{"compound": "EuZrS3", "space_group": "Pnma", "method": "r2SCAN meta-GGA", "europium electric field gradient (Vzz) [×10²¹ V/m²]": -4.08, "europium electric field gradient (EFG) asymmetry parameter": 0.31, "unsigned quadrupole coupling constant (QCC) of Eu [MHz]": 89.1, "highest-frequency Eu NQR line [MHz]": 26.2, "zirconium electric field gradient (Vzz) [×10²¹ V/m²]": -4.07, "zirconium electric field gradient (EFG) asymmetry parameter": 0.63}
{"compound": "Co3Mn2Pd2Ni", "space_group": "P-4m2", "method": "DFT (PBEsol)", "average volume per atom [Å³/atom]": 12.1}
{"compound": "tetragonal magnesium antimonate (100) covered by tetragonal indium (001)", "method": "r2SCAN+rVV10", "shortest film–substrate distance [Å]": 2.19, "interface dipole barrier [eV]": -2.25}
{"compound": "Ti6Fe7Al16", "space_group": "Fm-3m", "method": "r2SCAN meta-GGA", "Ti 3d partial density of states at the Fermi level per eV per Ti atom": 0.90, "Fe 3d partial density of states at the Fermi level per eV per Fe atom": 0.65, "Al 3p partial density of states at the Fermi level per eV per Al atom": 0.16}
{"compound": "LaInGe", "space_group": "Cmcm", "method": "r2SCAN meta-GGA", "Drude plasma energy ħΩ_p [eV]": 3.28, "root-mean-square Fermi velocity [×10⁵ m/s]": 5.52, "interconnect figure of merit ρλ [×10⁻¹⁶ Ω m²]": 27.0, "lowest plasma frequency ωp [eV]": 2.61, "highest plasma frequency ωp in any direction [eV]": 3.60, "ρ × λ (best axis) [×10⁻¹⁶ Ω m²]": 22.2}
{"compound": "Gd2S3", "space_group": "Pnma", "method": "r2SCAN and PBEsol", "highest LO frequency of the IR-active modes [cm⁻¹]": 337}
{"compound": "B2 TaRu", "space_group": "Pm-3m", "system": "(110) surface, ending in TaRu over TaRu", "method": "r2SCAN meta-GGA", "direction-averaged surface stress (tensile positive) [N/m]": 5.4}
{"compound": "Ti3Ru2", "space_group": "P4/mmm", "method": "r2SCAN meta-GGA", "mean net atomic charge of Ti from Bader analysis [e]": 1.02, "mean net atomic charge of Ru from Bader analysis [e]": -1.54}
{"compound": "Ga3SiO6", "space_group": "R-3", "method": "r2SCAN meta-GGA", "visible light transmittance of a film 10 nm thick [%]": 96, "LSPR quality factor −ε′/ε″ (λ = 633 nm)": 0.95, "spectral reflectance at 633 nm [%]": 41, "absolute reflectance anisotropy between polarizations at 633 nm [points]": 61, "mean imaginary relative permittivity ε″ due to interband transitions in the 800–2500 nm range": 11.0, "⟨σ_abs⟩/V over the 700–1350 nm band for a small sphere in H₂O [μm² per μm³]": 26.8}
{"compound": "Sc3PtAu2", "space_group": "P4/mmm", "method": "r2SCAN meta-GGA", "wavelength of the dip in R(λ) [nm]": 470, "reflectivity at the dip wavelength [%]": 21}
{"compound": "wurtzite BeO", "space_group": "P63mc", "system": "B on Be's site next to Li on Be's site", "method": "HSE06 hybrid DFT", "remark": "some electrons of B_Be–Li_Be(-4) may be the host's own; B_Be–Li_Be(-4) may not be converged", "(2-/4-) defect level above the top of the valence band [eV]": 9.00, "(2-/4-) defect level below the bottom of the conduction band [eV]": 0.58}
{"compound": "La2AgZn2", "space_group": "C2/m", "method": "r2SCAN meta-GGA", "unscreened free-carrier plasma energy ħω_p [eV]": 2.46, "minimum principal-axis bare plasma energy ħω_p,min [eV]": 2.32, "energy of the lowest plasmon mode [eV]": 11.58, "LSPR quality factor −ε′/ε″ (λ = 633 nm)": 0.58, "solar absorptance at zero transmittance [%]": 36, "visible light transmission (VLT) through a 10 nm film [%]": 29}
{"compound": "B-Ta2O5", "space_group": "C2/c", "system": "interstitial Pt", "method": "r2SCAN with HSE06 band edges", "remark": "further charges may be stable", "ZPL energy for electron capture by the +1 charge state [eV]": 2.38, "Franck–Condon shift for electron capture at charge +1 [eV]": 1.15, "average phonon energy for electron capture in charge state +1 [meV]": 50, "Huang–Rhys factor (lower bound) for electron capture in the +1 charge state": 23.2, "classical barrier for nonradiative electron capture in the +1 charge state [eV]": 0.33, "peak photon energy emitted if electron capture by the +1 charge state is radiative [eV]": 1.23}
{"compound": "InOBr", "space_group": "Pmmn", "system": "on the lattice of TlOBr", "method": "PET-OMAD-S+D3(BJ) (machine-learned potential)", "bulk modulus K [GPa]": 23}
{"compound": "HfTi2N4", "space_group": "Cmcm", "method": "r2SCAN+SOC", "remark": "The undoped crystal's own electrons and holes change the coefficient by 10 μV/K or more up to 10²¹ per cm³ at 300 K, up to 10²¹ at 600 K and up to 10²¹ at 900 K, and the second set's often at heavier doping and lower temperature too. Those values hang on the overlap, and on giving electrons and holes the same relaxation time. r2SCAN can close a real gap. HSE06 gives these bands no gap", "300 K conductivity-to-relaxation-time ratio (undoped) [×10¹⁸ per Ω m s]": 29, "600 K conductivity-to-relaxation-time ratio (undoped) [×10¹⁸ per Ω m s]": 30, "900 K conductivity-to-relaxation-time ratio (undoped) [×10¹⁸ per Ω m s]": 32}
{"compound": "orthorhombic AlGaN2 (010) [wurtzite (10-10)] covered by orthorhombic Ru4Si3 (001)", "method": "r2SCAN+rVV10", "shortest film–substrate distance [Å]": 1.81, "interface dipole barrier [eV]": 0.216}
{"compound": "TiSi2O6", "space_group": "C2/c", "system": "oxygen self-interstitial", "method": "r2SCAN with HSE06 band edges", "remark": "further charges may be stable", "no-phonon line energy for hole trapping by the defect in charge state -2 [eV]": 3.03, "relaxation energy for hole capture in charge state -2 [eV]": 1.37, "average vibrational quantum for hole capture by a center of charge -2 [meV]": 56, "lower-bound estimate of the Huang–Rhys parameter S for hole trapping in charge state -2": 24.6, "classical barrier ΔEb for non-radiative hole capture in the -2 charge state [eV]": 0.50, "photoluminescence peak energy for radiative recombination of a valence-band hole with the defect in charge state -2 [eV]": 1.66}
{"compound": "Cs2RuBrCl5", "space_group": "I4mm", "method": "r2SCAN meta-GGA", "remark": "doubtful: the run may have ended in a false, metastable or unconverged electronic or spin state", "density of states within about 0.4 eV of the Fermi energy [states/eV per atom]": 0.362, "DOS spin polarization near EF [%]": -99.75, "highest zone-center phonon frequency of the computed cell [cm⁻¹]": 318.8}
{"compound": "Ti3NbSi2", "space_group": "Cmmm", "method": "DFT (PBEsol)", "remark": "without LO-TO splitting", "ω_max(Γ) [cm⁻¹]": 359}
{"compound": "NaNi4O8", "space_group": "C2/m", "system": "double counting: following, bands: r2scan, kelvin: 600", "method": "r2SCAN+DMFT at 600 K, paramagnetic", "Eg (DMFT, paramagnetic) [eV]": 0.0, "m*/m_band (DMFT)": 1.39, "γ_DMFT per f.u. [mJ/(mol K²)]": 26.6, "largest long-time local moment (z component, paramagnetic DMFT) [Bohr magnetons]": 0.22, "max. local √⟨m_z²⟩ (DMFT) [Bohr magnetons]": 1.20}
{"compound": "SrCdP4O12", "space_group": "P2_1/c", "method": "r2SCAN meta-GGA", "shear modulus [GPa]": 29.3, "tensile modulus [GPa]": 74.1, "transverse contraction ratio": 0.26, "calculated density [g/cm3]": 3.59, "bulk modulus under hydrostatic loading [GPa]": 51.7, "universal elastic anisotropy (AU)": 0.48}
{"compound": "trivanadium pentoxide", "space_group": "P-1", "method": "r2SCAN+U", "bulk modulus K [GPa]": 211, "lab value": "V3O5 (P2/c): bulk modulus 269 GPa (single crystal, isothermal, linear PV fit, diamond anvil cell XRD)"}
{"compound": "Li6Nb2O7", "space_group": "P-1", "system": "CB electrons", "method": "HSE06+SOC", "Seebeck coefficient S at T = 900 K and doping concentration 1e+18 cm⁻³ [μV/K]": -637, "Seebeck coefficient S at T = 900 K and doping concentration 1e+19 cm⁻³ [μV/K]": -460, "Seebeck coefficient S at T = 900 K and doping concentration 1e+20 cm⁻³ [μV/K]": -268, "Seebeck coefficient S at T = 900 K and doping concentration 1e+21 cm⁻³ [μV/K]": -116}
{"compound": "sulphur", "space_group": "P3_221", "system": "under biaxial strain of +3% in the (11-20) plane", "method": "GW (G0W0 from r2SCAN)", "calculated min. direct gap [eV]": 3.921}
{"compound": "beryllium sulphide", "space_group": "P4_2/mnm", "system": "+0.5% strain applied along the [001] axis", "method": "SevenNet-l3i5 (machine-learned potential)", "average volume per atom [Å³/atom]": 15.2}
{"compound": "CaW2O6", "space_group": "C2/m", "method": "r2SCAN+U", "valence-band effective DOS at room temperature [cm⁻³]": 4.5e+20, "energy separation to the next valence band of the same spin [eV]": 0.03, "magnitude of the VBM offset between spin channels [eV]": 2.19}
{"compound": "C17H19ClN2Ti", "space_group": "P-1", "method": "r2SCAN+rVV10", "conduction-band density-of-states effective mass [m_0]": 17, "effective density of states for electrons at room temperature [cm⁻³]": 1.8e+21, "energy separation to the next conduction band [eV]": 0.77, "hole effective mass mh* [m_0]": 44, "m*_DOS,h [m_0]": 13, "valence-band effective DOS at room temperature [cm⁻³]": 1.1e+21}
{"compound": "Sr2Pd6Bi", "space_group": "C2/m", "method": "r2SCAN meta-GGA", "maximum ρλ over the transport axes [×10⁻¹⁶ Ω m²]": 24.3}
{"compound": "spinel AgInCr4S8", "method": "r2SCAN meta-GGA", "11 component of the elastic stiffness tensor in Voigt notation [GPa]": 121, "12 component of the elastic stiffness tensor in Voigt notation [GPa]": 72.0, "44 component of the elastic stiffness tensor in Voigt notation [GPa]": 44.4}
{"compound": "RbMnP", "space_group": "P4/nmm", "method": "r2SCAN+rVV10", "one-dimensional rms displacement of Rb atoms at 298 K [Å]": 0.123, "one-dimensional rms displacement of Mn atoms at 298 K [Å]": 0.097, "one-dimensional rms displacement of P atoms at 298 K [Å]": 0.098}
{"compound": "ordered LaAl0.25Ga0.75", "space_group": "Cm", "method": "CHGNet 0.3.0 (machine-learned potential)", "remark": "doubtful: it relaxed to a cell whose proportions differ from the given one's by over 8%; without LO-TO splitting", "ω_max(Γ) [cm⁻¹]": 177}
{"compound": "Bi2NpMoO8", "space_group": "Cmmm", "method": "r2SCAN meta-GGA", "energy separation to the next valence band of the same spin [eV]": 0.22}